First-principles data

| Crystal | Symmetry | System | Functional | Remark | Result |
|---|---|---|---|---|---|
| ordered Hf0.5Ti0.5Sb0.5As0.5 | P6_3mc, No. 186 | - | r²SCAN | - | elastic constant (C11) 174 GPa; elastic constant (C12) 73.2 GPa; elastic constant (C13) 89.0 GPa; elastic constant (C33) 187 GPa; elastic constant (C44) 110 GPa |
| Al2Fe3Si3 | P-1, No. 2 | electron transport | r2SCAN with spin–orbit coupling | The undoped crystal's own electrons and holes change the coefficient by 10 μV/K or more up to 10¹⁸ per cm³ at 300 K, up to 10²⁰ at 600 K and up to 10²¹ at 900 K, and the second set's often at heavier doping and lower temperature too. Those values, of which some even have their sign reversed, hang on the gap, and on giving electrons and holes the same relaxation time. HSE06 gives these bands a gap of 1.00 eV | Seebeck coefficient at 600 K (doping 1e+18 per cm³) 274 μV/K; Seebeck coefficient at 600 K (doping 1e+19 per cm³) 106 μV/K; Seebeck coefficient at 600 K (doping 1e+20 per cm³) -375 μV/K; Seebeck coefficient at 600 K (doping 1e+21 per cm³) -220 μV/K |
| InAl4As2Sb3 | Cm | -2% uniaxial strain along [010] | GGA-PBEsol | - | lowest optical phonon at the zone centre (negative if imaginary) 38.02 cm⁻¹ |
| thorium oxyselenide | P4/nmm, No. 129 | - | HSE06 with spin–orbit coupling | - | undoped Seebeck coefficient (a, 900 K) -157 μV/K; undoped Seebeck coefficient (c, 900 K) -4 μV/K |